Compound & Symmetry & System & Method & Remark & Result \\
\hline
TaMoS$_{3}$Se & Cm, no. 8 & nanosheet, thickness of 2 layers & HSE06+D3(BJ) & - & DOS within ~0.2 eV of E$_{F}$ 0.326 states/eV per atom \\
Si$_{3}$C$_{2}$ glass (ρ = 2.417 g/cm³) & - & - & r2SCAN+rVV10 & a learned potential made the glass; this method failed its lab check; its conductivities tend to be low & harmonic Allen-Feldman heat conductivity at 300 K 0.912 W/m·K; thermal diffusivity coefficient at 300 K 0.496 mm²/s \\
Co3Si & P63/mmc & +3% biaxial strain in the (10-10) plane & DFT-PBEsol & without LO-TO splitting & highest optical phonon frequency at Γ 357 cm^-1 \\
Y$_{2}$Co$_{3}$Si & R$\bar{3}$m, no. 166 & - & DFT-r2SCAN & - & mean atoms-in-molecules (AIM) basin volume for Y 14.3 Å3; mean atoms-in-molecules (AIM) basin volume for Co 15.7 Å3; mean atoms-in-molecules (AIM) basin volume for Si 18.0 Å3 \\